Calculated properties

compound & symmetry & theory & result \\
\hline
Cd2Se3TeZn2 & No. 5 & PBEsol & unit cell volume 423.8 Å³; number of formula units Z 2 \\
CaAg2Sn & P4/mmm & r²SCAN & conventional cell volume 88.75 Å³; number of atoms in the cell 4; volume per atom 22.19 Å³ \\
CdGdPd & No. 189 & HSE06 & conventional cell volume (9 atoms) 201.1 Å³ \\
GeTe3O & Cm & rev-vdW-DF2 & conventional cell volume (20 atoms) 541.4 Å³ \\